Calculated properties

Crystal & Space group & Theory & Result \\
\hline
Y6Cu2S & P21/c & DFT (r2SCAN) & ΔE$_{hull}$ 31 meV atom⁻¹; cohesive energy per atom 4.53 eV atom⁻¹; density of states at the Fermi level 0.82 per eV per atom; unenhanced Sommerfeld coefficient γ 17.46 mJ/(mol K²); density ρ 4.89 g/cm³ \\
Sr$_{2}$Sn$_{2}$N & P2$_{1}$/m & r2SCAN+rVV10 & ΔE$_{hull}$ 89 meV atom⁻¹; cohesive energy per atom 3.78 eV atom⁻¹; density of states at the Fermi level 0.31 per eV per atom; unenhanced Sommerfeld coefficient γ 3.60 mJ/(mol K²); density ρ 5.20 g/cm³; formation energy E$_{f}$ calculated with spin–orbit coupling (SOC) -0.654 eV atom⁻¹ \\
YAuZn & P6$_{3}$/mmc & DFT (r2SCAN) & ΔE$_{hull}$ 10 meV atom⁻¹; cohesive energy per atom 3.74 eV atom⁻¹; density of states at the Fermi level 0.64 per eV per atom; unenhanced Sommerfeld coefficient γ 4.56 mJ/(mol K²); density ρ 9.46 g/cm³; formation energy E$_{f}$ calculated with spin–orbit coupling (SOC) -0.770 eV atom⁻¹ \\
ScFe5Ga7 & Imm2 & DFT (r2SCAN) & ΔE$_{hull}$ 12 meV atom⁻¹; cohesive energy per atom 3.89 eV atom⁻¹; density of states at the Fermi level 0.41 per eV per atom; unenhanced Sommerfeld coefficient γ 12.6 mJ/(mol K²); density ρ 7.31 g/cm³ \\
Y6ScTe8 & Fm-3m & r2SCAN+rVV10 & ΔE$_{hull}$ 24 meV atom⁻¹; cohesive energy per atom 4.94 eV atom⁻¹; density of states at the Fermi level 0.46 per eV per atom; unenhanced Sommerfeld coefficient γ 16.4 mJ/(mol K²); density ρ 5.85 g/cm³; formation energy E$_{f}$ calculated with spin–orbit coupling (SOC) -1.578 eV atom⁻¹ \\
SrCu$_{6}$Ga$_{4}$ & P-6m2 & DFT (r2SCAN) & ΔE$_{hull}$ 86 meV atom⁻¹; cohesive energy per atom 3.48 eV atom⁻¹; density of states at the Fermi level 0.36 per eV per atom; unenhanced Sommerfeld coefficient γ 9.3 mJ/(mol K²); density ρ 7.34 g/cm³ \\
PdRhO2 & R-3m & DFT (r2SCAN) & ΔE$_{hull}$ 0.0 meV atom⁻¹; cohesive energy per atom 4.54 eV atom⁻¹; density of states at the Fermi level 0.15 per eV per atom; unenhanced Sommerfeld coefficient γ 1.36 mJ/(mol K²); density ρ 8.33 g/cm³ \\
Ca$_{3}$YIn$_{2}$ & Pmc2$_{1}$ & DFT (r2SCAN) & ΔE$_{hull}$ 23 meV atom⁻¹; cohesive energy per atom 3.00 eV atom⁻¹; density of states at the Fermi level 0.75 per eV per atom; unenhanced Sommerfeld coefficient γ 10.62 mJ/(mol K²); density ρ 3.93 g/cm³ \\
Zr$_{3}$SnN$_{2}$ & P6$_{3}$/mmc & DFT (r2SCAN) & ΔE$_{hull}$ 42 meV atom⁻¹; cohesive energy per atom 6.44 eV atom⁻¹; density of states at the Fermi level 0.29 per eV per atom; unenhanced Sommerfeld coefficient γ 4.08 mJ/(mol K²); density ρ 7.54 g/cm³; formation energy E$_{f}$ calculated with spin–orbit coupling (SOC) -1.458 eV atom⁻¹ \\
Y$_{5}$Co$_{2}$Ge & I4/mcm & DFT (r2SCAN) & ΔE$_{hull}$ 50 meV atom⁻¹; cohesive energy per atom 4.56 eV atom⁻¹; density of states at the Fermi level 0.59 per eV per atom; unenhanced Sommerfeld coefficient γ 11.12 mJ/(mol K²); density ρ 5.54 g/cm³ \\
Ca2Ce3PuN6 & C2/m & DFT (r2SCAN) & ΔE$_{hull}$ 14 meV atom⁻¹; cohesive energy per atom 5.56 eV atom⁻¹; density of states at the Fermi level 0.80 per eV per atom; unenhanced Sommerfeld coefficient γ 22.6 mJ/(mol K²); density ρ 7.23 g/cm³; formation energy E$_{f}$ calculated with spin–orbit coupling (SOC) -1.560 eV atom⁻¹ \\
SmCuSi & P6$_{3}$/mmc & DFT (r2SCAN) & ΔE$_{hull}$ 0.0 meV atom⁻¹; density of states at the Fermi level 0.45 per eV per atom; unenhanced Sommerfeld coefficient γ 3.18 mJ/(mol K²); density ρ 6.85 g/cm³ \\
Sc$_{5}$O & C2/c & DFT (r2SCAN) & ΔE$_{hull}$ 92 meV atom⁻¹; cohesive energy per atom 4.81 eV atom⁻¹; density of states at the Fermi level 0.85 per eV per atom; unenhanced Sommerfeld coefficient γ 11.94 mJ/(mol K²); density ρ 3.27 g/cm³ \\
Mg$_{3}$Au$_{2}$Ga$_{2}$ & Cmmm & DFT (r2SCAN) & ΔE$_{hull}$ 90 meV atom⁻¹; cohesive energy per atom 2.86 eV atom⁻¹; density of states at the Fermi level 0.30 per eV per atom; unenhanced Sommerfeld coefficient γ 4.90 mJ/(mol K²); density ρ 8.05 g/cm³; formation energy E$_{f}$ calculated with spin–orbit coupling (SOC) -0.339 eV atom⁻¹ \\
YGe$_{3}$ & Cmcm & DFT (r2SCAN) & ΔE$_{hull}$ 43 meV atom⁻¹; cohesive energy per atom 4.41 eV atom⁻¹; density of states at the Fermi level 0.30 per eV per atom; unenhanced Sommerfeld coefficient γ 2.80 mJ/(mol K²); density ρ 6.16 g/cm³ \\
LuCuIn & P-62m & DFT (r2SCAN) & ΔE$_{hull}$ 0.0 meV atom⁻¹; cohesive energy per atom 4.00 eV atom⁻¹; density of states at the Fermi level 0.32 per eV per atom; unenhanced Sommerfeld coefficient γ 2.28 mJ/(mol K²); density ρ 9.87 g/cm³ \\
La$_{2}$YAs$_{3}$ & I4/mmm & r2SCAN+rVV10 & ΔE$_{hull}$ 32 meV atom⁻¹; cohesive energy per atom 5.46 eV atom⁻¹; density of states at the Fermi level 0.04 per eV per atom; unenhanced Sommerfeld coefficient γ 0.60 mJ/(mol K²); density ρ 5.87 g/cm³ \\
Cu8O8(NO3) & Fmm2 & DFT (r2SCAN) & ΔE$_{hull}$ 50 meV atom⁻¹; cohesive energy per atom 3.97 eV atom⁻¹; density of states at the Fermi level 0.13 per eV per atom; unenhanced Sommerfeld coefficient γ 6.0 mJ/(mol K²); density ρ 5.52 g/cm³ \\
PbEuBr$_{4}$ & R-3m & r2SCAN+rVV10 & ΔE$_{hull}$ 52 meV atom⁻¹; cohesive energy per atom 3.54 eV atom⁻¹; density of states at the Fermi level 0.12 per eV per atom; unenhanced Sommerfeld coefficient γ 1.68 mJ/(mol K²); density ρ 5.33 g/cm³; formation energy E$_{f}$ calculated with spin–orbit coupling (SOC) -1.591 eV atom⁻¹ \\
VCr2Ni9 & P4/mmm & DFT (r2SCAN) & ΔE$_{hull}$ 17 meV atom⁻¹; cohesive energy per atom 4.52 eV atom⁻¹; density of states at the Fermi level 0.62 per eV per atom; unenhanced Sommerfeld coefficient γ 17.6 mJ/(mol K²); density ρ 8.61 g/cm³ \\
La$_{4}$Co$_{2}$Ni$_{5}$ & P2/m & DFT (r2SCAN) & ΔE$_{hull}$ 110 meV atom⁻¹; cohesive energy per atom 4.51 eV atom⁻¹; density of states at the Fermi level 0.54 per eV per atom; unenhanced Sommerfeld coefficient γ 14.1 mJ/(mol K²); density ρ 7.62 g/cm³ \\
SnNbSe$_{2}$ & P-6m2 & DFT (r2SCAN) & ΔE$_{hull}$ 24 meV atom⁻¹; cohesive energy per atom 4.44 eV atom⁻¹; density of states at the Fermi level 0.31 per eV per atom; unenhanced Sommerfeld coefficient γ 2.96 mJ/(mol K²); density ρ 6.46 g/cm³; formation energy E$_{f}$ calculated with spin–orbit coupling (SOC) -0.752 eV atom⁻¹ \\
ZrPd$_{6}$Cu & P4/mmm & DFT (r2SCAN) & ΔE$_{hull}$ 21 meV atom⁻¹; cohesive energy per atom 4.75 eV atom⁻¹; density of states at the Fermi level 0.65 per eV per atom; unenhanced Sommerfeld coefficient γ 12.32 mJ/(mol K²); density ρ 10.87 g/cm³ \\
Ti$_{3}$Pd$_{3}$Pt$_{2}$ & Pmmm & DFT (r2SCAN) & ΔE$_{hull}$ 62 meV atom⁻¹; cohesive energy per atom 5.48 eV atom⁻¹; density of states at the Fermi level 0.53 per eV per atom; unenhanced Sommerfeld coefficient γ 9.92 mJ/(mol K²); density ρ 11.68 g/cm³; formation energy E$_{f}$ calculated with spin–orbit coupling (SOC) -0.763 eV atom⁻¹ \\